Task: estimate the r2SCAN+rVV10 result for Li$_{2}$CaGeBr$_{6}$ (C2/c, No. 15).
Answer: distance to the next valence band 0.04 eV